With RPA@r²SCAN, we obtain for ZrTaAl (space group P6_3/mmc, hexagonal) a formation enthalpy of -0.28 eV per atom.
Calculations on C20H14F2O3 (space group P-1, triclinic) with r²SCAN+rVV10 yield a formation enthalpy of -0.22 eV per atom.
Calculations on CsLi3Ca4Br12 (space group Im-3, cubic) with r²SCAN+rVV10 yield a formation enthalpy of -2.08 eV per atom.
Calculations on ZrAu2AsP (space group Pmmn, orthorhombic) with r²SCAN+rVV10 yield a formation enthalpy of -0.59 eV per atom.
Calculations on TaAlB (space group Cmcm, orthorhombic) with DFT-PBEsol yield a formation enthalpy of -0.54 eV per atom.
Calculations on kesterite copper zinc germanium sulfide (space group I-4, tetragonal) with DFT-r2SCAN yield a formation enthalpy of -0.57 eV per atom.
Calculations on AuAsTe (space group Cm) with HSE06+D3(BJ) yield a formation enthalpy of 0.05 eV per atom.
With DFT-PBEsol, we obtain for V6CO2 (space group P-31m, trigonal) a formation enthalpy of -1.11 eV per atom.
With DFT-HSE06, we obtain for NiCr2SnO6 (space group R3, rhombohedral) a formation enthalpy of -1.94 eV per atom.
With r²SCAN+rVV10, we obtain for PdPtTe4 (space group P2/m) a formation enthalpy of -0.39 eV per atom.
Calculations on Mg8Cd7ZnO16 (space group P-1, triclinic) with r²SCANh yield a formation enthalpy of -2.08 eV per atom.
As measured, ZnCO3 (R-3c) has a formation enthalpy of -192.9 kcal/mol (298 K). Calculations on calcite-type zinc carbonate with DFT-HSE06 yield a formation enthalpy of -1.51 eV per atom.
With DFT-HSE06, we obtain for CaPt4Ag (space group F-43m) (remark: doubtful: it includes the strain energy of another functional's geometry) a formation enthalpy of -0.61 eV per atom.
Calculations on Ga2B2As3Sb (space group R3m) with MACE-MPA-0 (machine-learned potential) yield a formation enthalpy of 0.05 eV per atom.
With r²SCAN+rVV10, we obtain for CdAl2Te2Se2 (space group P1, triclinic) a formation enthalpy of -0.74 eV per atom.
With DFT-r2SCAN, we obtain for Cs2TlInCl4 (space group P2/m) a formation enthalpy of -1.63 eV per atom.